First-principles data

Task: estimate the r2SCAN+rVV10 result for C₁₄H₁₁BrClNO (P1̄, triclinic).
Answer: conventional cell volume 631.0 Å³ and number of formula units Z 2

Q: What does r2SCAN meta-GGA give for La5Co2Pd (I4/mcm)?
A: The conventional cell volume (Z = 4) is 826.2 Å³.